First-principles data

- (001) Y3Ge2Si2 surface in C2/m, slab thickness = 20.0 Å: PET-OMat-S (machine-learned potential) surface energy 0.88 J/m2
- HfZrTa2Si2 in I4mm, (100) surface, 7.6 Å film: BEEF-vdW surface energy 2.54 J/m2